Computed values

* Bi1 Ga1 O2 (Ibam): r2SCAN+rVV10 ΔE_f -1.3 eV atom⁻¹
* columbite titania: r2SCAN phonon free energy at 50 K 73 meV per atom, phonon free energy at 100 K 72 meV per atom, phonon free energy at 200 K 66 meV per atom, phonon free energy at 298 K 54 meV per atom, phonon free energy at 600 K -20 meV per atom, phonon free energy at 1000 K -173 meV per atom
* Ce1 Ge1 H1 Mg1 (P4/nmm): r2SCAN saturation magnetization 0.16 T
* Cu2 O5 Zn3 (I-4m2), temperature: 300: Boltzmann equation in the hybrid HSE06 (remark: without scattering by spins) average lattice thermal conductivity at 300 K from the Boltzmann transport equation (HSE06) 27.06 W m-1 K-1, lattice contribution to the thermal conductivity at 300 K, minimized over direction (Boltzmann equation, HSE06 hybrid functional) 12.72 W m-1 K-1, lattice thermal conductivity anisotropy ratio κ_max/κ_min at 300 K (BTE, HSE06) 2.69
* Cs1 Rb1 Se2 Si1 Te1 (C2/m): r2SCAN+rVV10 cesium electric field gradient (V_zz) 3.82 ×10²¹ V/m², EFG asymmetry parameter η at the Cs site 0.09, Cs quadrupolar coupling magnitude 0.317 MHz, highest Cs NQR frequency 0.068 MHz, rubidium electric field gradient (V_zz) 3.16 ×10²¹ V/m², EFG asymmetry parameter η at the Rb site 0.50
* Al1 As1 Se1 Zn1 (R3m), small hole polaron: r2SCAN (remark: no self-trapped carrier was found) E_ST 0.00 eV
* potassium metathioborate (R-3c): r2SCAN shifted to the HSE06 gap refractive index perpendicular to the c axis at 589 nm 2.10, refractive index along the c axis at 589 nm 1.70
* C10H14Cl2N4O7P2 (C2/c), C vacancy, site 8f at 0.12 0.17 0.4, in equilibrium with the phases into which the crystal would decompose: r2SCAN+rVV10 with HSE06 band edges (remark: further charges may be stable) charge-state +2 formation energy (E_F at the VB maximum) -0.08 eV, charge-state +1 formation energy (E_F at the VB maximum) 0.93 eV, charge-state 0 formation energy (E_F at the VB maximum) 1.86 eV, charge-state -1 formation energy (E_F at the VB maximum) 4.36 eV, charge-state -2 formation energy (E_F at the VB maximum) 8.59 eV
* Au2 Ba1 S2 (I4_1/amd): a thermal average over PBEsol's bands (fitted to HSE06's, with spin-orbit coupling) conduction-band conductivity mass m*_σ based on HSE06 band energies 0.500 m_e
* F6 Ga1 K1 Mg1 (Imma): HSE06 calculated direct band gap 8.05 eV, calculated band gap with SOC 7.91 eV
* C6H4Ag2N8 (Pna2_1), O on the N site, site 4a at 0.15 0.28 0.47, in equilibrium with the phases into which the crystal would decompose: r2SCAN+rVV10 with HSE06 band edges charge-state 0 formation energy (E_F at the VB maximum) 0.93 eV, charge-state -1 formation energy (E_F at the VB maximum) 2.77 eV
* C1 I2 Sc2 (R-3m), carriers: electrons, level: amset-hse06, length: 12, thickness: 3, oxide: 0.7, gates: 2, supply: 0.6, off: -8, mobility: 40: HSE06 POP scattering rate for electrons in the channel 44.5 per ps